DFT results

At the r2SCAN+rVV10 level, Mg2TeCl2 [P-3m1] shows a unit cell volume (Z = 1) of 120.1 Å³ and a volume per atom of 24.01 Å³.

According to hybrid DFT (HSE06), ordered Hg0.2Zn0.8Te [Imm2] has a conventional cell volume of 603.4 Å³ and a number of atoms in the cell of 20.

According to MACE-MPA-0+D3(BJ) (machine-learned potential), ordered AlSb0.25As0.75 [P-43m] has a unit cell volume (8 atoms) of 191.9 Å³.

According to DFT-PBEsol, fcc Al has a unit-cell volume of 64.74 Å³, a number of atoms in the cell of 4 and a volume per atom of 16.18 Å³.